Calculations on RhPd8 in I4/mmm with r2SCAN meta-GGA yield a Rh local moment of 1.42 Bohr magnetons. Calculations on a sulfur vacancy (V_{S}) in BaLaAuSeS₂ in #63 with r2SCAN+rVV10 with HSE06 band edges (remark: further charges may be stable) yield a charge-state transition level (+2/0) referenced to the VBM of 0.64 eV and a charge-state transition level (+2/0) under the CBM of 1.79 eV. With r2SCAN meta-GGA, we obtain for Sc₃Ga₂Al₂N₇ in #166 (at the lattice parameters of Sc₃In₂Al₂N₇) a min. optical phonon freq. at Γ (imag. as negative) of -122.8 cm-1. Calculations on Fe₃Ge in #221 (-0.8% equibiaxial strain in (001)) with r2SCAN meta-GGA yield a min. optical phonon freq. at Γ (imag. as negative) of 192.9 cm-1.